First-principles data

Compound, Symmetry, Case, Functional, Average frequency-normalised phonon broadening at 300 K from Boltzmann transport in r2SCAN with a modified mass for one element [%]
K2Ge2S5·H2O, P1, "temperature: 300, mass of: H, mass: 16.0", "Boltzmann equation in r2SCAN, with H's mass set to 16", 17.99